DFT results

H2PdZr2 (I4/mmm) was studied in hybrid DFT (HSE06), where its unit-cell volume (Z = 2) equals 128.9 Å³ and its volume per atom equals 12.89 Å³.
C4Hf2MoTi (C2/m) was studied in PET-OMAD-S (machine-learned potential), where its conventional cell volume equals 176.6 Å³, its number of formula units Z equals 2 and its volume per atom equals 11.04 Å³.
NdH2I (R-3m) was studied in r²SCAN+rVV10, where its volume of the conventional unit cell (hexagonal axes) equals 466.6 Å³ and its number of atoms in the cell equals 24.
Within PET-OMAD-S (machine-learned potential), AsGa2Lu2P2Sb (P2) is found to have a conventional cell volume of 179.9 Å³ and a number of atoms in the cell of 8.
TiSiO4 (I41/a) was studied in DFT (PBEsol), where its volume of the unit cell (Z = 4) equals 211.2 Å³.
Within DFT (r2SCAN), As3CsPd5 (Cmcm) is found to have a cell volume V (36 atoms) of 716.0 Å³ and a volume per atom of 19.89 Å³.
In6S6ScSe2 (Fm-3m) was studied in DFT (r2SCAN), where its volume of the unit cell equals 1406 Å³, its number of atoms in the cell equals 60 and its volume per atom equals 23.44 Å³.
Within DFT (PBEsol), rock-salt GaP (Fm-3m) is found to have a unit-cell volume (Z = 4) of 131.8 Å³ and a volume per atom of 16.48 Å³.
Within hybrid DFT (HSE06), Ba2CuPt (R3m) is found to have a cell volume V (hexagonal axes) of 454.2 Å³, a number of formula units Z of 3 and a volume per atom of 37.85 Å³.
α-quartz O2Si was studied in DFT-LDA, where its unit-cell volume (Z = 3) equals 103.0 Å³.
Within r²SCAN+rVV10, Mn2YBiO6 (R3) is found to have a conventional cell volume (hexagonal axes) of 349.2 Å³ and a number of formula units Z of 3.
Within DFT (PBEsol), FH3Li4 (P-6m2) is found to have a cell volume V of 74.40 Å³ and a number of atoms in the cell of 8.
Ba2ZrPbO6 (P4/mmm) was studied in DFT (PBEsol), where its unit cell volume (10 atoms) equals 150.7 Å³.
BMoW (P4/mbm) was studied in HISS, where its volume of the unit cell (12 atoms) equals 143.7 Å³.
Mo2NbSi4Ti (Pm) was studied in DFT (r2SCAN), where its unit cell volume (Z = 1) equals 116.3 Å³.
Within DFT (r2SCAN), Al5Sr3 (P6_3/mmc) is found to have a volume of the conventional unit cell of 422.6 Å³ and a number of atoms in the cell of 16.